Simulation summary

Q: What does r2SCAN+D4 give for AsO₃Sb (space group P2₁/c) (orbitals: As O Sb)?
A: The share of Sb p at the top of a free layer's filled states is 14 %, the share of As s at the bottom of a free layer's empty states is 1 %, the share of As p at the bottom of a free layer's empty states is 21 %, the share of O s at the bottom of a free layer's empty states is 12 %, the share of O p at the bottom of a free layer's empty states is 11 % and the share of Sb s at the bottom of a free layer's empty states is 0.0 %.